- TiSn15H64 in P1, gap: HSE06: the Bethe-Salpeter equation (on r2SCAN's bands) Eb^BSE (lowest singlet exciton) 1.977 eV, energy difference ΔE between the first non-dark singlet state and the lowest singlet state 1977 meV, energy of the lowest singlet exciton relative to the lowest triplet 386.7 meV
- ZnBeO2 in Pna21, gap: HSE06: the Bethe-Salpeter equation (on r2SCAN's bands) Eb^BSE (lowest singlet exciton) 0.389 eV, energy of the first bright exciton relative to the lowest singlet exciton 0.000 meV, energy difference ΔE between the first non-dark singlet state and the lowest singlet state 0.000 meV, total oscillator strength of the lowest bright exciton 0.49 per nm³, oscillator strength of the first bright exciton along its strongest polarization direction 1.5 per nm³